SrSiF (C2/m)
functional: r²SCAN
volume of the unit cell (12 atoms): 241.2 Å³
volume per atom: 20.10 Å³

silicon monoselenide (Cmc2₁)
functional: HSE06
unit-cell volume (Z = 4): 218.6 Å³

Lu2AsSb (R-3m)
functional: PBEsol
unit cell volume (hexagonal axes): 293.8 Å³
number of formula units Z: 3

platinum (Fm3̄m)
functional: EAM (force field)
cell volume V: 62.84 Å³
number of atoms in the cell: 4
volume per atom: 15.71 Å³